{"compound": "orthorhombic Ba₂SrTi₃O₉", "space_group": "Cmm2", "method": "r2SCAN", "volume of the unit cell (30 atoms) [Å³]": 378.3}
{"compound": "trigonal GeAs₄S₇", "space_group": "P-3m1", "method": "HSE06+D3", "volume of the unit cell [Å³]": 230.2, "number of formula units Z": 1}
{"compound": "PbGe2Se3", "space_group": "P-3m1", "method": "LDA", "conventional cell volume [Å³]": 137.7, "number of atoms in the cell": 6, "volume per atom [Å³]": 22.94}
{"compound": "tetragonal NiCdIn₄", "space_group": "I4/mcm", "method": "r2SCAN", "conventional cell volume (24 atoms) [Å³]": 513.4}
{"compound": "rhombohedral Na₂BrI", "space_group": "R-3m", "method": "PBEsol+D3", "unit cell volume (hexagonal axes, 12 atoms) [Å³]": 340.4}
{"compound": "rhombohedral Cs₄BeAs₂", "space_group": "R-3m", "method": "r2SCAN", "unit-cell volume (hexagonal axes, Z = 3) [Å³]": 914.7}
{"compound": "tetragonal germanium carbide", "space_group": "I-4m2", "method": "PET-OMat-S (machine-learned potential)", "volume of the unit cell (20 atoms) [Å³]": 251.0, "volume per atom [Å³]": 12.55}
{"compound": "rhombohedral InSbSeTe₂", "space_group": "R-3m", "method": "r²SCAN+D3(BJ)", "cell volume V (hexagonal axes, 30 atoms) [Å³]": 907.3}
{"compound": "SnReS4", "space_group": "Cm", "method": "r²SCAN+rVV10", "volume of the unit cell [Å³]": 244.3, "number of atoms in the cell": 12}
{"compound": "Y7OsBr12", "space_group": "R-3", "method": "r²SCAN+rVV10", "unit cell volume (hexagonal axes, Z = 3) [Å³]": 1844, "volume per atom [Å³]": 30.73}
{"compound": "MnP-type nickel monosilicide", "method": "r2SCAN", "cell volume V [Å³]": 95.22, "number of formula units Z": 4}
{"compound": "orthorhombic BaIrB₂", "space_group": "Amm2", "method": "r2SCAN", "unit cell volume (Z = 2) [Å³]": 153.4}
{"compound": "MgZn2As2", "space_group": "P-3m1", "method": "r²SCAN50", "unit cell volume (5 atoms) [Å³]": 93.63}
{"compound": "orthorhombic silver indium selenide", "method": "PBEsol", "volume of the unit cell (16 atoms) [Å³]": 437.2}
{"compound": "hexagonal ZrZn₂Ga", "space_group": "P6₃/mmc", "method": "PET-MAD-S 1.6 (machine-learned potential)", "unit-cell volume (Z = 2) [Å³]": 134.5, "volume per atom [Å³]": 16.81}
{"compound": "orthorhombic Pt₃Au₂", "space_group": "Cmcm", "method": "r2SCAN", "volume of the conventional unit cell [Å³]": 1297, "number of formula units Z": 16}
{"compound": "chalcopyrite MgSiAs2", "space_group": "I-42d", "method": "PET-OMAD-S+D3(BJ) (machine-learned potential)", "unit cell volume (Z = 4) [Å³]": 361.2, "volume per atom [Å³]": 22.58}
{"compound": "tetragonal YInCu", "space_group": "I4mm", "method": "HSE12s", "unit cell volume [Å³]": 128.4, "number of formula units Z": 2}
{"compound": "tetragonal YAsO₃", "space_group": "P4₁2₁2", "method": "r²SCAN+rVV10", "cell volume V [Å³]": 563.2, "number of atoms in the cell": 40, "volume per atom [Å³]": 14.08}
{"compound": "hexagonal LuHI₂", "space_group": "P6₃/mmc", "method": "r²SCAN+D3(BJ)", "cell volume [Å³]": 203.8, "number of formula units Z": 2}
{"compound": "monoclinic EuGaBS₄", "space_group": "P2", "method": "r2SCAN", "unit cell volume (7 atoms) [Å³]": 144.5}
{"compound": "monoclinic AsSeI", "space_group": "P2₁/c", "method": "PBE", "unit cell volume [Å³]": 418.4, "number of formula units Z": 4}
{"compound": "hexagonal ZrBeB", "space_group": "P-6m2", "method": "r2SCAN", "cell volume (3 atoms) [Å³]": 35.25}
{"compound": "orthorhombic thorium sesquisulfide", "space_group": "Pnma", "method": "r2SCAN", "unit cell volume (Z = 4) [Å³]": 469.6, "volume per atom [Å³]": 23.48}